First-principles data

monoclinic Sr2RuCdO6 (space group C2/m, monoclinic) / r2SCAN / cell volume V (20 atoms): 268.7 Å³
CuAu-ordered GaAlAs2 (space group P-4m2, tetragonal) / LDA / cell volume V: 89.43 Å³ / number of formula units Z: 1
trigonal Cs2NaBr3 (space group P-3m1, trigonal) / PBEsol / cell volume V (6 atoms): 233.3 Å³
LaScOS2 (space group P4/nmm) / MACE-MPA-0 (machine-learned potential) / cell volume V (10 atoms): 205.5 Å³
trigonal Na2ThAs2 (space group P-3m1, trigonal) / PET-OMat-S (machine-learned potential) / cell volume V: 133.9 Å³ / number of atoms in the cell: 5 / volume per atom: 26.79 Å³
hexagonal Mg2SbSe2 (space group P6_3/mmc, hexagonal) / r2SCAN+D4 / cell volume V: 252.3 Å³ / number of atoms in the cell: 10
tetragonal Ca2MgZnN (space group P4/mmm, tetragonal) / optB86b-vdW / cell volume V: 101.3 Å³ / number of formula units Z: 1 / volume per atom: 20.26 Å³
orthorhombic Si5Sn (space group Cmmm, orthorhombic) / MACE-MPA-0 (machine-learned potential) (remark: doubtful: it relaxed to a cell whose proportions differ from the given one's by over 8%) / cell volume V: 217.0 Å³ / number of atoms in the cell: 12
monoclinic Cu2TaCo3 (space group Cm, monoclinic) / PET-OMat-S (machine-learned potential) / cell volume V (Z = 4): 295.2 Å³
CaZn2Sn2 (space group Fmmm) / r2SCAN / cell volume V: 465.6 Å³ / number of atoms in the cell: 20
tetragonal Ag3In4 (space group I4/mmm, tetragonal) / r2SCAN / cell volume V (Z = 2): 307.6 Å³
monoclinic WMo2Se6 (space group Cm, monoclinic) / PET-OMat-S+D3(BJ) (machine-learned potential) / cell volume V: 356.2 Å³ / number of formula units Z: 2
1T-TiS2 (space group P-3m1, trigonal) / rVV10 / cell volume V (Z = 1): 58.60 Å³
cubic TiNF (space group F-43m, cubic) / r2SCAN / cell volume V: 117.5 Å³ / number of formula units Z: 4
Cr8Ir (space group I4/mmm) / r2SCAN / cell volume V: 209.7 Å³ / number of atoms in the cell: 18 / volume per atom: 11.65 Å³
rhombohedral Li2HgSi2O6 (space group R-3, rhombohedral) / PBE / cell volume V (hexagonal axes, Z = 3): 442.2 Å³
cubic Hf6Al2N (space group Fm-3m, cubic) / PBEsol / cell volume V (36 atoms): 654.1 Å³
Zr3SnC (space group Cmcm) / r2SCAN+rVV10 / cell volume V: 377.2 Å³ / number of formula units Z: 4 / volume per atom: 18.86 Å³
HgPb3S2Se2 (space group Pmm2) / vdW-DF2 / cell volume V (Z = 1): 242.0 Å³
monoclinic InGaAlSb3 (space group Cc, monoclinic) / r2SCAN+D4 / cell volume V (24 atoms): 735.8 Å³
cubic Hf8CN (space group Fm-3m, cubic) / HSE06 / cell volume V: 749.1 Å³ / number of atoms in the cell: 40
orthorhombic K2SiO3 (space group Cmcm, orthorhombic) / LDA / cell volume V: 317.3 Å³ / number of atoms in the cell: 24
orthorhombic IrSe2 (space group Pnma, orthorhombic) / r2SCAN-L / cell volume V: 484.8 Å³ / number of formula units Z: 8
tetragonal Ru8Al4Ge3Si3 (space group P4mm, tetragonal) / r2SCAN / cell volume V: 248.4 Å³ / number of formula units Z: 1
monoclinic ordered Hf0.5Zr0.5I2 (space group P2/m, monoclinic) / PBE / cell volume V: 211.4 Å³ / number of atoms in the cell: 6 / volume per atom: 35.24 Å³
Hf2ZrO (space group Cc) / r2SCAN / cell volume V (Z = 4): 277.8 Å³
orthorhombic InBr (space group Cmcm, orthorhombic) / TPSSh / cell volume V (Z = 4): 257.9 Å³
tetragonal CuBrI (space group P-4m2, tetragonal) / PBE+D3(BJ) / cell volume V: 168.7 Å³ / number of atoms in the cell: 6
tetragonal ZrTi2NbN4 (space group P4/mmm, tetragonal) / r2SCAN / cell volume V (Z = 1): 84.44 Å³ / volume per atom: 10.55 Å³
orthorhombic CoAu5 (space group Cmmm, orthorhombic) / r2SCAN+rVV10 (remark: not the ground state) / cell volume V (12 atoms): 197.6 Å³
RbTlGe2F6 (space group C2/c) / r2SCAN / cell volume V (40 atoms): 817.2 Å³
cubic Ba2TaMoO6 (space group Fm-3m, cubic) / r2SCAN / cell volume V (40 atoms): 551.6 Å³ / volume per atom: 13.79 Å³